## YYbAl2O6 (yttrium ytterbium aluminum oxide) (P-3m1)
SevenNet-0 (machine-learned potential) results
volume of the unit cell (Z = 1): 120.9 Å³

## Al4NAs3 (R3m)
GGA-PBE results
volume of the unit cell (hexagonal axes, 24 atoms): 481.6 Å³

## ReAlSi (rhenium aluminum silicide) (I4mm)
r²SCAN results
volume of the unit cell (Z = 2): 80.82 Å³

## wurtzite GaP
GGA-PBE results
volume of the unit cell: 83.45 Å³
number of formula units Z: 2

## NaRh4Ge6 (sodium rhodium germanide) (I-42m)
r²SCAN results
volume of the unit cell: 380.2 Å³
number of formula units Z: 2

## Cd3ZnSe4 (cadmium zinc selenide) (Cm)
r²SCAN+D3(BJ) results
volume of the unit cell: 428.6 Å³
number of formula units Z: 2

## BN (F-43m)
revPBE results
volume of the unit cell: 48.16 Å³
number of formula units Z: 4
volume per atom: 6.020 Å³

## InO3H3 (R3c)
r²SCAN+rVV10 results
volume of the unit cell (hexagonal axes): 380.5 Å³
number of atoms in the cell: 42

## intermetallic GdGa (Cmcm)
r²SCAN results
volume of the unit cell: 195.2 Å³
number of atoms in the cell: 8

## FeIr4Ge3 (P4/mmm)
GGA-PBEsol results
volume of the unit cell (8 atoms): 112.0 Å³

## ordered W0.5Mo0.5S2 (P-6m2)
PET-OMAD-S+D3(BJ) (machine-learned potential) results
volume of the unit cell: 98.40 Å³
number of atoms in the cell: 6
volume per atom: 16.40 Å³

## Zr4Nb4Bi3Sb (zirconium niobium bismuth antimonide) (Amm2)
GGA-PBEsol results
volume of the unit cell (24 atoms): 515.6 Å³